Calculated properties

compound, space group, functional, result
inverse Heusler Cr2CoGa, -, r2SCAN, cell volume V 202.7 Å³; number of formula units Z 4
ZrSn3Te8, R-3m, PBEsol, "conventional cell volume (hexagonal axes, 36 atoms) 1115 Å³; volume per atom 30.97 Å³"
S2 Sc3 Se1, Cmcm, SevenNet-l3i5 (machine-learned potential), unit-cell volume (Z = 4) 454.4 Å³; volume per atom 18.94 Å³
Bi5 Sb1 Se6, P3m1, GFN1-xTB (tight binding), conventional cell volume 312.5 Å³; number of formula units Z 1
Cu1 H1 Pd1, P4/mmm, PBEsol, cell volume (3 atoms) 28.68 Å³
Br3 Cs1 Li2, P-4m2, LAK, cell volume V (Z = 1) 179.0 Å³
B2 WMo, Pm-3m, PBE, unit-cell volume 31.94 Å³; number of formula units Z 1
Hf2 N1, P-3m1, MACE-MPA-0 (machine-learned potential), conventional cell volume 46.77 Å³; number of atoms in the cell 3
Mo3Ni, Pm-3m, PBEsol, unit cell volume (Z = 1) 56.12 Å³
VPd2Zn, P4/mmm, HSE06, unit-cell volume (Z = 1) 55.70 Å³; volume per atom 13.92 Å³
Te1 Zr3, P4/mmm, PBEsol, volume of the unit cell 97.47 Å³; number of atoms in the cell 4
Ag2 Au1 Ir1 Lu4, R-3m, MACE-MPA-0 (machine-learned potential), "unit cell volume (hexagonal axes, Z = 3) 511.3 Å³"
skutterudite EuRu4Sb12, -, r2SCAN, unit cell volume 814.6 Å³; number of atoms in the cell 34
Mo1 Nd1 O4, P2_1/c, HSE06, unit-cell volume 307.7 Å³; number of atoms in the cell 24
Ti, Pm-3n, MACE-MPA-0 (machine-learned potential), volume of the conventional unit cell (8 atoms) 138.1 Å³; volume per atom 17.27 Å³
Cd1 Ge3 Li2, P3m1, r2SCAN, volume of the conventional unit cell (6 atoms) 113.7 Å³
ordered SnSe0.8Te0.2, R-3m, HSE06, conventional cell volume (hexagonal axes) 843.6 Å³; number of atoms in the cell 30
Cd1 O2 Zn1, R3m, PBE, unit cell volume (hexagonal axes) 175.3 Å³; number of formula units Z 3
HfTiO4, C2/m, MACE-MPA-0 (machine-learned potential), unit-cell volume 311.9 Å³; number of atoms in the cell 24
Al2 Ga1 Mn1, I4/mmm, r2SCAN, cell volume 117.1 Å³; number of formula units Z 2
RuPt4NiAl4, Amm2, PET-OMat-S (machine-learned potential), volume of the unit cell (Z = 2) 298.1 Å³
Hf1 Li1 O6 Sc1 Zr1, I-4, SevenNet-l3i5 (machine-learned potential), conventional cell volume 253.0 Å³; number of atoms in the cell 20; volume per atom 12.65 Å³
PdCu2Sn4, R-3m, BEEF-vdW, "conventional cell volume (hexagonal axes, 21 atoms) 457.7 Å³"
As2 Ga1 In2 P1, I-4m2, PET-MAD-S 1.6+D3(BJ) (machine-learned potential), volume of the conventional unit cell (Z = 2) 302.9 Å³
Lu6TeS12, R-3, SevenNet-0 (machine-learned potential), unit-cell volume (hexagonal axes) 1304 Å³; number of formula units Z 3; volume per atom 22.87 Å³
Al7Sb3Te7, R3, r2SCAN+rVV10, volume of the conventional unit cell (hexagonal axes) 3332 Å³; number of atoms in the cell 102
F2 H3 N1 Sn1, Cm, HSE06+D3, cell volume (Z = 2) 181.9 Å³
C10H8N2, P21/c, LDA, unit cell volume 368.5 Å³; number of atoms in the cell 40
Cs1 I6 K1 Sn2, P4/mmm, SevenNet-l3i5 (machine-learned potential), unit-cell volume 491.8 Å³; number of atoms in the cell 10; volume per atom 49.18 Å³
Li2 Sr1 Te2, I4/mmm, r2SCAN, unit cell volume (Z = 2) 269.2 Å³
Au1 B2 C2 Li1, P-3m1, rev-vdW-DF2, conventional cell volume (6 atoms) 62.53 Å³
K2VBr6, C2/m, r2SCAN, conventional cell volume (Z = 2) 554.2 Å³